{"compound": "Mg3ZnO2S2", "space_group": "C2", "method": "SevenNet-l3i5+D3(BJ) (machine-learned potential)", "formation energy [eV per atom]": -1.78}
{"compound": "CaAl4S7", "space_group": "Pmn21", "system": "Li on Ca's site", "method": "r2SCAN with HSE06 band edges", "transition level above valence band (0/-1) [eV]": 1.25, "transition level below conduction band (0/-1) [eV]": 3.27}
{"compound": "rhombohedral double perovskite Ba2BiTaO6", "method": "r2SCAN+D3(BJ)-ATM", "formation energy [eV per atom]": -2.81}
{"compound": "MnRhPtGa", "space_group": "I-4m2", "method": "r2SCAN meta-GGA", "nearest neighbours (Mn–Pt) [Å]": 2.66, "nearest neighbours (Mn–Rh) [Å]": 2.66, "nearest neighbours (Rh–Ga) [Å]": 2.66}